Calculated properties

r²SCAN predicts that orthorhombic Ga2Al2Sb2O9 (Pbam, #55) (at a temperature of 600 K) has a frequency below which heat is carried in 100 nm grains (90%) of 485 cm-1.

r²SCAN+U predicts that trigonal CrTiAsO6 (P-31c, #163) (at a temperature of 600 K) has a frequency below which heat is carried in 100 nm grains (50%) of 111 cm-1 and a frequency below which heat is carried in 100 nm grains (90%) of 290 cm-1.